First-principles data

crystal  symmetry  system  theory  result
Bi2Ti2O7  Ima2  -  r²SCAN  6s orbital population per Bi atom (occupied states) 1.7; centroid of the occupied Bi 6s PDOS (E_VBM = 0) -7.94 eV; 6p orbital population per Bi atom (occupied states) 1.3; centroid of the occupied Bi 6p PDOS (E_VBM = 0) -3.77 eV; 3d orbital population per Ti atom (occupied states) 1.9; centroid of the occupied Ti 3d PDOS (E_VBM = 0) -3.24 eV
orthorhombic neodymium oxyfluoride (NdOF)  Pnma, No. 62  -  r²SCAN  mean net atomic charge of Nd from Bader analysis 2.24 e; mean net atomic charge of O from Bader analysis -1.38 e; mean net atomic charge of F from Bader analysis -0.86 e
BaRu6O12  P4/n  -  r²SCAN  1D u_rms(Ba) at 0 K 0.041 Å; 1D u_rms(Ru) at 0 K 0.030 Å; 1D u_rms(O) at 0 K 0.052 Å
Rb3Tl3As2  Cmcm  -  r²SCAN+rVV10  E_f -0.36 eV per atom
tetragonal zirconium diselenide (ZrSe2)  P4/nmm, No. 129  on the lattice of PuSe2  MS-B86bl  density of electronic states g(E) within roughly 0.2 eV on either side of the Fermi level 0.477 states/eV per atom
orthorhombic TaNbRuPt  Pmmm, No. 47  -  r²SCAN  electric field gradient Vzz at Nb -0.31 ×10²¹ V/m²; absolute value of the nuclear quadrupole coupling constant of niobium 2.41 MHz; Nb NQR frequency ν_NQR (highest line) 0.402 MHz; (Vxx − Vyy)/Vzz at the Ru site 0.50
orthorhombic Rb(H2SeO3)(HSeO3)  P212121, No. 19  -  r²SCAN  shear modulus 10.6 GPa; Young's modulus (Y) 26.8 GPa; transverse contraction ratio 0.26; volumetric mass density 3.42 g/cm³; bulk modulus (K) 18.4 GPa; universal anisotropy factor AU 0.31
tetragonal MoPt3Zn2  P4/mmm, No. 123  -  GGA-PBEsol  cell volume per atom 14.3 Å3/atom